Calculated properties

Within PBEsol, CaRu2As2 in I4/mmm, tetragonal is found to have a volume of the unit cell (10 atoms) of 176.8 Å³. Within r2SCANh, Ra2TeF2 in P4/mmm, tetragonal is found to have a volume of the conventional unit cell (Z = 2) of 293.4 Å³. BaMgS2O8 in R-3, rhombohedral was studied in r²SCAN, where its volume of the unit cell (hexagonal axes) equals 453.9 Å³ and its number of formula units Z equals 3. Within r2SCAN+U, β-CrPO4 is found to have a unit cell volume of 248.2 Å³, a number of formula units Z of 4 and a volume per atom of 10.34 Å³. Within SevenNet-l3i5 (machine-learned potential), Ti2Sn in P63/mmc is found to have a unit-cell volume of 110.3 Å³ and a number of atoms in the cell of 6. Within r²SCAN, 3C-SiC in F-43m is found to have a cell volume V (Z = 4) of 82.64 Å³. Within r²SCAN, low quartz (SiO2) is found to have a volume of the unit cell (Z = 3) of 113.6 Å³. Mg2RuCu in P4/mmm, tetragonal was studied in r²SCAN, where its volume of the unit cell equals 59.33 Å³ and its number of atoms in the cell equals 4. Within r²SCAN, Sr10Ca2Ga4Al10O32Te in I-4 is found to have a volume of the conventional unit cell (Z = 2) of 1894 Å³ and a volume per atom of 16.05 Å³. KIrCl4F2 in C2/c, monoclinic was studied in r²SCAN, where its volume of the unit cell (Z = 4) equals 821.4 Å³ and its volume per atom equals 25.67 Å³. BeZnSe2 in Cm was studied in r²SCAN, where its cell volume V (Z = 4) equals 317.0 Å³ and its volume per atom equals 19.81 Å³. Within r2SCAN+D4, PtBrCl in P2_1, monoclinic is found to have a unit cell volume (Z = 2) of 146.5 Å³ and a volume per atom of 24.42 Å³. Within PET-MAD-S 1.6 (machine-learned potential), TiNbC2 in R-3m, rhombohedral is found to have a volume of the conventional unit cell (hexagonal axes, 12 atoms) of 128.7 Å³ and a volume per atom of 10.73 Å³. Ba5In4Te4S7 in Imm2, orthorhombic was studied in PBE, where its unit-cell volume (Z = 2) equals 1311 Å³. TiTa3Si2 in Fmm2 was studied in PET-OMat-S (machine-learned potential), where its volume of the conventional unit cell equals 384.2 Å³ and its number of formula units Z equals 4. Y2Sc2AlN5 in R-3m, rhombohedral was studied in r²SCAN, where its volume of the conventional unit cell (hexagonal axes, 30 atoms) equals 361.3 Å³ and its volume per atom equals 12.04 Å³. KCr2O4 in P2_1/m, monoclinic was studied in r2SCAN+U, where its unit cell volume (Z = 2) equals 185.6 Å³. Within PBEsol, Co2AgCu3 in Pm, monoclinic is found to have a cell volume of 72.20 Å³ and a number of atoms in the cell of 6. Within PET-OMat-S (machine-learned potential), PuB12 in Fm-3m is found to have a unit cell volume (Z = 4) of 416.1 Å³ and a volume per atom of 8.002 Å³. SrAgAl2Si in Imm2, orthorhombic was studied in HSE06, where its volume of the unit cell equals 208.7 Å³ and its number of formula units Z equals 2. Within HSE06, SnS2 in Pbcn, orthorhombic is found to have a unit cell volume of 266.4 Å³, a number of formula units Z of 4 and a volume per atom of 22.20 Å³. Within BEEF-vdW, B1 LiH is found to have a unit-cell volume of 65.04 Å³ and a number of formula units Z of 4. Within r2SCAN+rVV10, RbLi2TlBr6 in R3, rhombohedral is found to have a cell volume (hexagonal axes, 30 atoms) of 870.0 Å³. MoPt2S6 in C2/m, monoclinic was studied in r2SCAN+rVV10, where its cell volume V (Z = 2) equals 358.4 Å³ and its volume per atom equals 19.91 Å³. RuVCN in P3m1 was studied in r²SCAN, where its unit cell volume (8 atoms) equals 74.44 Å³. InAsF6 in R-3m, rhombohedral was studied in r2SCAN+U, where its volume of the conventional unit cell (hexagonal axes) equals 372.0 Å³ and its number of formula units Z equals 3. Nb4CoRu3Al2 in C2, monoclinic was studied in HSE06, where its unit cell volume (20 atoms) equals 312.6 Å³ and its volume per atom equals 15.63 Å³. ZrTe2S6 in C2/m was studied in rVV10, where its unit cell volume equals 450.2 Å³ and its number of formula units Z equals 2. Cs2SiTeSeS in C2/m, monoclinic was studied in r2SCAN+rVV10, where its volume of the unit cell (Z = 4) equals 901.7 Å³. Si12O23 in P1, triclinic was studied in r²SCAN, where its volume of the unit cell equals 514.1 Å³ and its number of formula units Z equals 1. Mo4IrPt2Ag in Pmm2, orthorhombic was studied in PBE, where its cell volume V (8 atoms) equals 123.9 Å³ and its volume per atom equals 15.48 Å³. Nd2O2(CO3) in Cmcm was studied in r2SCAN+rVV10, where its cell volume (Z = 4) equals 430.7 Å³.